formula  space group  system  method  remark  result  measured
zinc silicate-IV  -  substitutional N on the O site  r2SCAN, against HSE06's band edges  -  donor ionization energy ΔE_D from the conduction band edge 3.77 eV; energy depth of the deepest N-related level 2.10 eV; E_A − E_V 2.55 eV  -
Sc4Ru7Ge6  Im-3m  -  r2SCAN meta-GGA  -  computed E_gap 0.0 eV  -
GaAlSb2  P-4m2  -  r2SCAN + spin-orbit coupling  The undoped crystal's own electrons and holes change the coefficient by 10 μV/K or more up to 10¹⁸ per cm³ at 600 K and up to 10¹⁹ at 900 K, and the second set's often at heavier doping and lower temperature too. Those values hang on the gap, and on giving electrons and holes the same relaxation time. r2SCAN usually makes a gap too narrow. HSE06 gives these bands a gap of 0.86 eV  undoped conductivity σ divided by scattering time τ at 300 K 2.8e-05 ×10¹⁸ per Ω m s; undoped conductivity σ divided by scattering time τ at 600 K 0.018 ×10¹⁸ per Ω m s; undoped conductivity σ divided by scattering time τ at 900 K 0.21 ×10¹⁸ per Ω m s  -
cubic Ta₄Co₂C  Fd3̄m  -  r2SCAN meta-GGA  -  elastic stiffness C11 415 GPa; elastic stiffness C12 162 GPa; elastic stiffness C44 126 GPa  -
rock-salt indium monoselenide  -  +2% [001] uniaxial strain  HSE06 hybrid DFT  -  computed E_gap 0.0 eV  unstrained InSe (γ): band gap 1.25 eV (direct, bulk)
monoclinic LaPt₃Si₂  C2/m  -  r2SCAN meta-GGA  metallic, and in good metals electrons carry most of the heat  Pugh's ratio B/G 3.01; longitudinal wave velocity 4.27 km s⁻¹; transverse acoustic velocity 2.05 km s⁻¹; Debye-averaged speed of sound 2.30 km s⁻¹; Debye temperature 261 K; κ_min 0.67 W/m-K  -
monoclinic Pd₈AuSb₂  C2/m  -  r2SCAN meta-GGA  -  DOS(E_F) (with SOC) 0.48 per eV per atom  -
KFePuSe3  P21/m  -  r2SCAN+rVV10  -  energy above the convex hull 42 meV/atom; cohesive energy of the solid 4.26 eV/atom; density 5.61 g cm⁻³; formation enthalpy with spin-orbit coupling -1.308 eV/atom  -
rhombohedral Mg₃Rh₃Sn  R3̄m  -  r2SCAN meta-GGA  -  average Bader charge of Mg 1.57 e; average Bader charge of Rh -1.63 e; average Bader charge of Sn 0.20 e  -
LiNbTcBi  F-43m  -  r2SCANh  -  average volume per atom 17 A^3/atom  -
Zr6Zn23B  Fm-3m  -  r2SCAN meta-GGA  -  partial DOS of Zr 4d states at E_F per eV and Zr atom 0.88; partial DOS of Zn 3d states at E_F per eV and Zn atom 0.009; partial DOS of B 2p states at E_F per eV and B atom 0.068  -
Cd₀.₈₉₆Zn₀.₁₀₄S  P6₃mc  substitutionally disordered alloy  r2SCAN+rVV10  -  avg. NN spacing (Cd–S) 2.53 Å; avg. NN spacing (Zn–S) 2.35 Å  -